First-principles data

formula, space group, system, theory, result
calcium rhodium cobalt phosphide (CaRhCoP2), #119, -, PBEsol+DMFT, Sommerfeld coefficient γ 9.710 mJ/(mol K²)
copper indium oxide (Cu6InO8), #225, -, PBEsol+DMFT, Sommerfeld coefficient γ 132.53 mJ/(mol K²)
vanadium molybdenum selenide (V2MoSe6), #2, C2/m atomic arrangement, PBEsol+DMFT, Sommerfeld coefficient γ 8.820 mJ/(mol K²)
Sc3Co2PdAg3Zn3, #44, -, PBEsol+DMFT, Sommerfeld coefficient γ 30.46 mJ/(mol K²)
Nb2Ru3In, P4/mmm, -, r²SCAN, energy above hull (E_hull) 45 meV/atom; E_coh 5.99 eV per atom; density of states at the Fermi energy 0.64 per eV per atom; band-structure Sommerfeld coefficient γ_band 9.00 mJ/(mol K²); density ρ 10.42 g/cm3
indium chromium selenide (In2CrSe4), #74, -, r2SCAN+rVV10, energy above hull (E_hull) 37 meV/atom; E_coh 3.52 eV per atom; density of states at the Fermi energy 0.24 per eV per atom; band-structure Sommerfeld coefficient γ_band 3.85 mJ/(mol K²); density ρ 5.68 g/cm3
Mg-Zr-Pd compound Mg2ZrPd3, #164, -, r²SCAN, energy above hull (E_hull) 8 meV/atom; E_coh 4.27 eV per atom; density of states at the Fermi energy 0.56 per eV per atom; band-structure Sommerfeld coefficient γ_band 7.98 mJ/(mol K²); density ρ 7.53 g/cm3
lanthanum zinc phosphide (La2Zn3P4), #11, -, "PET-MAD, harmonic, on a structure that the potential relaxed and DFT didn't", upper edge divided by lower edge of the lowest-frequency gap in the phonon spectrum computed with a machine-learning force field (1 without a gap) 1.09; vibrational zero-point energy calculated with a machine learning force field 33.2 meV/atom; vibrational entropy at 298 K from a machine-learning potential 298.8 J/(mol K)
titanium tungsten carbide (Ti3WC4), #139, -, r²SCAN, energy above hull (E_hull) 15 meV/atom; E_coh 7.35 eV per atom; density of states at the Fermi energy 0.27 per eV per atom; band-structure Sommerfeld coefficient γ_band 5.12 mJ/(mol K²); density ρ 7.71 g/cm3; DFT+SOC formation energy -0.784 eV per atom
Ta-Nb-Pd compound Ta4Nb5Pd2, #2, -, r²SCAN, energy above hull (E_hull) 79 meV/atom; E_coh 6.64 eV per atom; density of states at the Fermi energy 0.84 per eV per atom; band-structure Sommerfeld coefficient γ_band 21.7 mJ/(mol K²); density ρ 12.21 g/cm3; DFT+SOC formation energy -0.078 eV per atom
cesium gadolinium manganese selenide (CsGdMnSe3), #63, -, r2SCAN+rVV10, isochoric molar heat capacity at 50 K 68.4 J/(mol K); isochoric molar heat capacity at 100 K 114.0 J/(mol K); isochoric molar heat capacity at 200 K 138.6 J/(mol K); isochoric molar heat capacity at 298 K 144.6 J/(mol K); isochoric molar heat capacity at 600 K 148.2 J/(mol K); isochoric molar heat capacity at 1000 K 149.4 J/(mol K)
zirconium sulfide (Zr5S8), #12, -, r²SCAN, energy above hull (E_hull) 35 meV/atom; E_coh 5.83 eV per atom; density of states at the Fermi energy 0.35 per eV per atom; band-structure Sommerfeld coefficient γ_band 10.7 mJ/(mol K²); density ρ 4.20 g/cm3